First-principles data

Calculations on Zr2NiGe (P21/m) with r2SCAN meta-GGA yield an unscreened Drude ħω_p of 3.29 eV, a minimum Drude plasma frequency over polarization directions of 2.74 eV, a lowest plasmon excitation energy of 17.08 eV, a solar energy absorption of an opaque layer of 47 %, a VLT (10 nm film) of 32 % and a spectral extent of optical hyperbolicity of 0.00 eV. With r²SCAN+rVV10, we obtain for In6SnBi2 (Amm2) an unscreened Drude ħω_p of 4.84 eV, a minimum Drude plasma frequency over polarization directions of 4.66 eV, a lowest plasmon excitation energy of 11.49 eV, a −ε′/ε″ (633 nm) of 0.73, a solar energy absorption of an opaque layer of 23 % and a VLT (10 nm film) of 12 %. Calculations on Cu6Zn8Ga (R-3) with r2SCAN meta-GGA yield an unscreened Drude ħω_p of 7.06 eV, a minimum Drude plasma frequency over polarization directions of 6.69 eV, a lowest plasmon excitation energy of 13.24 eV, a −ε′/ε″ (633 nm) of 0.77, a solar energy absorption of an opaque layer of 25 % and a VLT (10 nm film) of 28 %. With r2SCAN meta-GGA, we obtain for V12Pt3Si (Pmmm) an unscreened Drude ħω_p of 2.32 eV, a minimum Drude plasma frequency over polarization directions of 1.90 eV, a lowest plasmon excitation energy of 15.96 eV, a −ε′/ε″ (633 nm) of 0.16, a solar energy absorption of an opaque layer of 33 % and a VLT (10 nm film) of 11 %. With r2SCAN meta-GGA, we obtain for Ba2SrAl2Sn2 (Immm) an unscreened Drude ħω_p of 2.04 eV, a minimum Drude plasma frequency over polarization directions of 0.74 eV, a lowest plasmon excitation energy of 10.50 eV, an onset of interband transitions of 0.37 eV, a solar energy absorption of an opaque layer of 58 % and a VLT (10 nm film) of 28 %. Calculations on Cu2Al (Cmcm) with r2SCAN meta-GGA yield an unscreened Drude ħω_p of 7.81 eV, a minimum Drude plasma frequency over polarization directions of 7.23 eV, a lowest plasmon excitation energy of 15.83 eV, a −ε′/ε″ (633 nm) of 0.98, a solar energy absorption of an opaque layer of 28 % and a VLT (10 nm film) of 41 %. Calculations on Sr2Cu4Sb3As (P-4m2) with r2SCAN meta-GGA yield an unscreened Drude ħω_p of 4.38 eV, a minimum Drude plasma frequency over polarization directions of 2.30 eV, a lowest plasmon excitation energy of 13.81 eV, a solar energy absorption of an opaque layer of 49 %, a VLT (10 nm film) of 41 % and a spectral extent of optical hyperbolicity of 0.35 eV. With r2SCAN meta-GGA, we obtain for BaSrCa2Au (P4/mmm) an unscreened Drude ħω_p of 2.69 eV, a lowest plasmon excitation energy of 4.17 eV, an above-plasmon transparency window width of 0.00 eV, a −ε′/ε″ (633 nm) of 0.69, a solar energy absorption of an opaque layer of 42 % and a VLT (10 nm film) of 50 %. Calculations on Zr3InC (Cmcm) with r2SCAN meta-GGA yield an unscreened Drude ħω_p of 3.68 eV, a minimum Drude plasma frequency over polarization directions of 2.23 eV, a lowest plasmon excitation energy of 16.43 eV, a solar energy absorption of an opaque layer of 51 %, a VLT (10 nm film) of 28 % and a spectral extent of optical hyperbolicity of 0.00 eV. Calculations on Fe2Ni5Ga (Fmmm) with r2SCAN meta-GGA yield an unscreened Drude ħω_p of 5.40 eV, a minimum Drude plasma frequency over polarization directions of 4.94 eV, a lowest plasmon excitation energy of 12.31 eV, a −ε′/ε″ (633 nm) of 0.29, a solar energy absorption of an opaque layer of 34 % and a VLT (10 nm film) of 19 %. With r2SCAN meta-GGA, we obtain for CaHfNbIr2 (I-4m2) an unscreened Drude ħω_p of 3.38 eV, a minimum Drude plasma frequency over polarization directions of 3.30 eV, a lowest plasmon excitation energy of 13.08 eV, a solar energy absorption of an opaque layer of 51 %, a VLT (10 nm film) of 36 % and a spectral extent of optical hyperbolicity of 0.00 eV. With r2SCAN meta-GGA, we obtain for AgGa6Al (P-1) an unscreened Drude ħω_p of 6.76 eV, a minimum Drude plasma frequency over polarization directions of 5.73 eV, a lowest plasmon excitation energy of 13.31 eV, a −ε′/ε″ (633 nm) of 0.97, a solar energy absorption of an opaque layer of 19 % and a VLT (10 nm film) of 11 %.